| formula | symmetry | system | theory | result |
|---|---|---|---|---|
| C12H8S4 | No. 2 | - | r2SCAN+SOC | valence spin splitting 0.00 meV; valence spin splitting coefficient α 0.00 eV Å; conduction spin splitting 0.00 meV; conduction spin splitting coefficient α 0.00 eV Å |
| SnRbBr2F | No. 11 | - | r2SCAN+rVV10 shifted to the HSE06 gap | refractive index at long wavelengths 2.02; electronic permittivity 4.08; refractive index at 589 nm 2.11; birefringence at long wavelengths 0.304; birefringence at 589 nm 0.372; Abbe number 15 |
| SnZrO3 | No. 160 | - | DFT-r2SCAN | energy of formation -2.66 eV/atom |
| Au3AsS3 | No. 161 | - | DFT-r2SCAN | mean phonon frequency (Au) 72 cm-1; mean phonon frequency (As) 160 cm-1; mean phonon frequency (S) 286 cm-1 |
| iron trialuminide (FeAl3) | No. 136 | C on the Al site (C(Al)), 4c site (0, 0.5, 0), most favorable growth conditions for this defect | r2SCAN with HSE06 band edges | formation energy with Fermi level in mid gap 3.08 eV |
| CaMn3N3 | P21/m | - | DFT-r2SCAN | net moment 0.00 μB/atom |
| Be3(PO4)2·2H2O | No. 15 | - | DFT-r2SCAN | elastic constant (C46) -1.5 GPa |
| AuCuSeS3 | No. 11 | - | DFT-r2SCAN | calculated least direct gap with spin-orbit coupling 1.06 eV |